{"compound": "AlRhSr2", "space_group": "R3m, no. 160", "method": "PBEsol", "volume of the unit cell (hexagonal axes, 12 atoms) [Å³]": 385.7}